DFT results

Co3Ni2 intermetallic (space group P4/mmm), +2.25% biaxial strain in the (110) plane | DFT-PBEsol | strain perpendicular to the (110) plane: -2.714 %